DFT results

When Hg2CeRbI8 (space group No. 2) is calculated with r2SCAN+U, the ⟨V_Bader⟩(Rb) is 31.5 Å³, the ⟨V_Bader⟩(Ce) is 22.6 Å³, the ⟨V_Bader⟩(Hg) is 28.6 Å³ and the ⟨V_Bader⟩(I) is 54.4 Å³.
We ran r2SCAN meta-GGA on LiCaSb (space group Pnma) and found that its hull distance is 0.0 meV atom⁻¹, its cohesive energy per atom is 3.18 eV/atom, its D_calc is 3.80 g/cm^3 and its formation energy per atom including spin-orbit coupling is -1.112 eV/atom.
We ran r2SCAN+rVV10 on InSr3O (space group No. 12) and found that its local magnetic moment on In is 0.04 Bohr magnetons.
We ran r2SCAN+U on CrNiF6 (space group No. 148) (at 300 K) and found that its a-axis phonon thermal conductivity κ_ph is 6.9 W/mK, its κ_L,b is 6.9 W/mK and its lattice thermal conductivity along [001] is 9.4 W/mK.
We ran r2SCAN meta-GGA on Al2CuRh4Mn (space group No. 123) and found that its mean Bader charge on manganese atoms is 0.87 e, its mean Bader charge on rhodium atoms is -1.25 e, its mean Bader charge on copper atoms is 0.18 e and its mean Bader charge on aluminum atoms is 1.98 e.
When Ca3TeO6 (space group R-3) is calculated with r2SCAN meta-GGA, the Ca RMS displacement per axis at 0 K is 0.045 angstrom, the Te RMS displacement per axis at 0 K is 0.029 angstrom and the O RMS displacement per axis at 0 K is 0.056 angstrom.
We ran r2SCAN+rVV10 with HSE06 band edges on Im-3m Nb(110) on top of Pnma CaZrO3(001) (remark: this method failed a lab check: a barrier's change between two metals on one substrate) and found that its n-type barrier height is 0.937 eV and its p-type barrier height is 4.70 eV.
When Al2Y5O2 (space group No. 74) is calculated with r2SCAN meta-GGA, the K_0 is 74 GPa.
When AlCo2Sc2 (space group No. 71) is calculated with r2SCAN meta-GGA, the maximum local magnetic moment is 0.83 Bohr magnetons, the magnetic polarization J is 0.00 T, the abs(P(E_F)) is 0.00 % and the E(lowest non-FM order) − E(FM) is -7 meV per magnetic atom.
When Sn2Cd2STe3 (space group No. 99) is calculated with v2-sregTM (remark: doubtful), the n(589 nm) is 4.181 and the extinction coefficient at 589 nm is 2.497.
When interstitial Cr in 2H-WSe2 (space group P63/mmc) is calculated with r2SCAN+rVV10 with HSE06 band edges (remark: further charges may be stable), the ε(+2/+1) − E_v is 0.02 eV and the E_c − ε(+2/+1) is 1.48 eV.
We ran r2SCAN meta-GGA on ZnCuSr2O2Se2 (space group No. 156) and found that its principal component of the electric field gradient at the copper site is -1.71 ×10²¹ V/m², its asymmetry parameter of the electric field gradient at Cu is 0.00, its Cu quadrupolar coupling magnitude is 9.10 MHz, its highest pure quadrupole resonance frequency of copper is 4.55 MHz, its principal component of the electric field gradient at the zinc site is -6.84 ×10²¹ V/m² and its asymmetry parameter of the electric field gradient at Zn is 0.00.
We ran r2SCAN+rVV10 on Mg(BF4)2 (space group C2/m) and found that its hull distance is 0.0 meV atom⁻¹, its cohesive energy per atom is 5.27 eV/atom and its D_calc is 2.71 g/cm^3.
We ran r2SCAN meta-GGA on Ba8Pd2Pt (space group C2/m) and found that its K_0 is 16 GPa.
When a BeTa gate on a-SiO2 is calculated with r2SCAN meta-GGA (remark: a learned potential made the glass), the effective workfunction Φ_eff is 4.009 eV and the work function of the metal surface exposed by separating the interface is 4.076 eV.
We ran r2SCAN meta-GGA on Al7GaO12 (space group No. 148) and found that its implicit (volume expansion) part of the temperature derivative of the energy gap at room temperature is -0.24 meV/K, its zero-point lattice expansion (ZPLE) contribution to the band gap ZPR is -123 meV and its thermal expansion (TE) correction to the static-lattice bandgap at room temperature is -155 meV.